- CsI2In [R-3m, no. 166]: DFT-PBEsol ε_s 12.2
- hexagonal gallium monotelluride [P6_3/mmc, no. 194], point defect I_Te, at the chemical potential limit most favorable to the defect: r²SCAN+rVV10 with HSE06 band edges (remark: further charges may be stable) formation energy ΔE_f with the Fermi level at the center of the bandgap 1.19 eV
- Ba3Cu26O16 [R32, no. 155], temperature: 300: r²SCAN+U maximum directional κ_L at 300 K from the r2SCAN+U phonon Boltzmann transport equation 0.75 W/mK, average lattice thermal conductivity of the isotopically pure crystal at 300 K (BTE, r2SCAN+U) 0.72 W/mK, four-phonon contribution to the total scattering rate of heat-carrying phonons at 300 K (BTE, r2SCAN+U) 17.4 %, MFP above which phonons contribute half of κ_L at 300 K from the Boltzmann transport equation with r²SCAN+U 8.7 nm, a-axis lattice thermal conductivity κ_lat at 300 K (r2SCAN+U, phonon BTE) 0.70 W/mK, b-axis κ_L at 300 K from the phonon BTE with r2SCAN+U 0.70 W/mK
- Ga2Se2Te2Zn [C2, no. 5]: r²SCAN+rVV10 number of 3d electrons per zinc atom in filled states 10, occupied Zn 3d band centre relative to the VBM -6.97 eV, number of 4s electrons per gallium atom in filled states 1.1, occupied Ga 4s band centre relative to the VBM -7.25 eV, number of 4p electrons per gallium atom in filled states 1.8, number of 5s electrons per tellurium atom in filled states 1.7
- AlLa2Sb4 [P-4m2, no. 115]: r²SCAN+rVV10 volume per atom 29.3 A^3/atom
- InAl2As3 [Cc], at 600 K: r²SCAN+rVV10 phonon frequency below which 50% of the heat is carried for a grain size of 100 nm 58 cm^-1, phonon frequency below which 90% of the heat is carried for a grain size of 100 nm 153 cm^-1
- tungsten(IV) telluride [P-6m2, no. 187]: r²SCAN+rVV10 number of 5d electrons per tungsten atom in filled states 5.2, occupied W 5d band centre relative to the VBM -2.43 eV, number of 5s electrons per tellurium atom in filled states 1.8, occupied Te 5s band centre relative to the VBM -11.40 eV, number of 5p electrons per tellurium atom in filled states 4.1, occupied Te 5p band centre relative to the VBM -3.20 eV
- calcium zirconium trioxide [R3c, no. 161]: Hartree-Fock calculated E_g 14.75 eV
- KTl3(SeO3)2 [C2/m]: r²SCAN shifted to the HSE06 gap static refractive index n(0) 2.04, electronic part of the relative permittivity (ε_el) 4.18, RI at 589 nm 2.12, long-wavelength birefringence 0.102, double refraction for 589 nm light 0.111, ν_d 18
- Fe68Zr16Si16 metallic glass: DFT (r2SCAN) (remark: a learned potential made the glass) harmonic lattice specific heat C_V at 500 K 0.423 J/(g K), harmonic lattice specific heat C_V at 600 K 0.427 J/(g K)
- half-Heusler FeTeZr: HSE06 + spin-orbit coupling intrinsic σ/τ at 900 K 0.00057 ×10¹⁸ per Ω m s
- AgCs2F6Pd [Fm-3m, no. 225]: DFT (r2SCAN) intensity reflection coefficient at 450 nm 26 %, intensity reflection coefficient at 550 nm 21 %, intensity reflection coefficient at 633 nm 6 %, intensity reflection coefficient at 650 nm 5 %
- MgMnNi4Au2N2 [I4/mmm], -3% biaxial strain in the (100) plane, other dimensions held: DFT (LDA) (remark: not the ground state) total magnetic moment per atom 0.35 μB/atom
- BiCu2InSe4 [I-42m, no. 121], neutral point defect Se_Bi, supercell of 32 atoms: optB86b-vdW calculated largest energy gap near the Fermi level 0.486 eV, calculated HOMO-LUMO energy gap ΔE_HL 0.000 eV
- Sc2NpO6 [P42/mnm]: DFT (r2SCAN) heat of formation -3.50 eV atom⁻¹
- monoclinic MoO2(10-1)/antifluorite Li2O(111) junction, fit 2: r²SCAN+rVV10 shortest distance across the interface 2.03 Å, interface dipole Δ 0.739 eV
- As3Pd6Sr2 [P-62m, no. 189]: DFT (r2SCAN) distance between the nearest palladium and arsenic atoms 2.50 Å, distance between the nearest strontium and palladium atoms 3.07 Å
- CSi3Sn4 [P3m1, no. 156], (0001)-plane biaxial strain: +0.75%: DFT-PBEsol electronic density of states near the Fermi level (within about 0.2 eV) 0.147 states/eV per atom, ΔE vs. the undeformed cell 1.248 meV atom⁻¹, average in-plane stress (σ_xx + σ_yy)/2 (tensile > 0) 1.085 GPa
- RhAu2Bi4 [C2/m], neutral Bi vacancy (site 1 of 3), 28-atom cell: DFT (r2SCAN) electronic density of states near the Fermi level (within about 0.4 eV) 0.503 states/eV per atom
- Bi2Cu2O2SSe [P4mm, no. 99]: r²SCAN+D3(BJ) length of lattice vector a 3.877 Å, unit-cell edge length c 8.732 Å, density 8.704 g/cm3, ⟨d_NN⟩ 2.350 Å
- elemental phosphorus [P-3m1, no. 164]: r²SCAN + spin-orbit coupling (remark: The undoped crystal's own electrons and holes change the coefficient by 10 μV/K or more up to 10¹⁹ per cm³ at 600 K and up to 10²⁰ at 900 K, and the second set's often at heavier doping and lower temperature too. Those values, of which some even have their sign reversed, hang on the gap, and on giving electrons and holes the same relaxation time. r2SCAN usually makes a gap too narrow. HSE06 gives these bands a gap of 0.81 eV) S_a (undoped, 300 K) -689 uV/K, S_a (undoped, 600 K) -426 uV/K, S_a (undoped, 900 K) -346 uV/K, S_c (undoped, 300 K) 446 uV/K, S_c (undoped, 600 K) 271 uV/K, S_c (undoped, 900 K) 208 uV/K
- AgCuF6 [R-3, no. 148]: DFT (r2SCAN) Ag RMS displacement per axis at 0 K 0.034 Å, Cu RMS displacement per axis at 0 K 0.037 Å, F RMS displacement per axis at 0 K 0.064 Å
- Cr3B4 [Immm]: DFT (LDA) heat of formation -0.52 eV atom⁻¹; vs measured: formation enthalpy -281.2 kJ/mol (orthorhombic, 298 K)
- As5Rh7Se11 [R3, no. 146], temperature: 300: Boltzmann equation in PET-MAD, on a structure that the potential relaxed and DFT didn't isotropic average of the lattice thermal conductivity κ_l at 300 K from MLP-based BTE calculations 11.37 W/mK, largest eigenvalue of the κ_l tensor at 300 K (MLIP + BTE) 11.53 W/mK, smallest principal value of the MLIP-based BTE lattice thermal conductivity tensor at 300 K 11.29 W/mK, lattice thermal conductivity anisotropy ratio κ_max/κ_min at 300 K (BTE, machine-learned potential) 1.02, κ_L,avg (300 K, isotopically pure, BTE, MLIP) 11.80 W/mK, avg. phonon linewidth/frequency (300 K, BTE, ML potential) 0.28 %